{"formula": "hexagonal ordered Mg2PdSn0.5Ge0.5", "sg": "P-6m2", "xc": "r²SCAN", "volume [Å³/atom]": 18.8}
{"formula": "monoclinic AgF2", "sg": "P2_1/c", "case": "under biaxial strain of -0.5% in the (001) plane", "xc": "AM05", "density of states within about 0.2 eV of the Fermi level [states/eV per atom]": 0.446}
{"formula": "monoclinic GeSbTe3", "sg": "P2_1/m", "xc": "r2SCAN+rVV10", "shortest distance from Te to its first shell of neighbours [Å]": 2.759, "longest distance from Te to its first shell of neighbours [Å]": 3.130}
{"formula": "rhombohedral ordered Cs0.5Rb0.5BH4", "sg": "R-3m", "xc": "r²SCAN", "energy above hull [meV/atom]": 2, "cohesive energy [eV/atom]": 3.16, "density [g/cm³]": 2.27}
{"formula": "trigonal TiCl3", "sg": "P3_1", "xc": "r2SCAN+U+rVV10 shifted to the HSE06 gap", "computed onset above band gap [eV]": 0.05, "onset of direct absorption at 10 per μm [eV]": 4.59, "direct absorption at 589 nm [per μm]": 0.00, "efficiency of an ideal solar cell 0.5 μm thick by direct absorption [%]": 3.8}
{"formula": "monoclinic C23H19N3S2", "sg": "C2", "xc": "HSE", "computed least direct gap [eV]": 3.61, "computed band gap with spin-orbit coupling [eV]": 3.47}
{"formula": "ThCr2Si2-type LaNi2As2", "xc": "r²SCAN", "colour CIELAB (L*)": 71, "colour CIELAB (a*)": 9, "colour CIELAB (b*)": -2, "colour CIELAB (C*)": 9}
{"formula": "monoclinic ordered Hf0.5Ti0.5Ge", "sg": "P2/m", "xc": "HSE", "density of states within about 0.2 eV of the Fermi level [states/eV per atom]": 0.264, "mean Fermi velocity [10⁵ m/s]": 4.989}